| formula | method | remark | work of separation [J/m²] |
|---|---|---|---|
| niobium nitride (100) (Fm-3m)/cadmium selenide (100) (F-43m) | r²SCAN+rVV10 | this method failed a lab check: work of separation | 0.90 |